{"compound": "ZrNH", "space_group": "P4222", "method": "HSE", "remark": "doubtful: it includes the strain energy of another functional's geometry", "energy relative to the F-43m order [meV/atom]": 249.7}